Computed values

We ran DFT-r2SCAN on trigonal Ag₈Al₇MoO₁₆ (space group P3̄m1, No. 164) and found that its conventional cell volume (32 atoms) is 364.2 Å³.